First-principles data

| crystal | space group | method | result |
|---|---|---|---|
| barium magnesium orthosilicate (BaMgSiO4) | P6_3, no. 173 | DFT (r2SCAN) | unit-cell volume (14 atoms) 211.5 Å³ |
| SrZn5 | P6/mmm, no. 191 | DFT (r2SCAN) | unit-cell volume (Z = 1) 109.1 Å³ |
| LaMoGe3 | P6_3/mmc, no. 194 | DFT-PBE | unit-cell volume (Z = 2) 201.2 Å³; volume per atom 20.12 Å³ |
| K3TlPu2Se6 | C2/m, no. 12 | r2SCAN+rVV10 | unit-cell volume (24 atoms) 728.4 Å³ |
| Zr2Si2TeSe | P4mm | DFT (r2SCAN) | unit-cell volume 126.6 Å³; number of formula units Z 1 |
| aluminum trichloride (AlCl3) | I4_132, no. 214 | DFT (r2SCAN) | unit-cell volume (Z = 8) 919.4 Å³ |
| cobalt phosphoselenide (CoPSe) | Pbca, no. 61 | PET-OMat-S (machine-learned potential) | unit-cell volume (24 atoms) 357.3 Å³ |
| CsY2TlSe4 | P-6m2, no. 187 | PET-MAD-S 1.6 (machine-learned potential) | unit-cell volume 247.1 Å³; number of atoms in the cell 8 |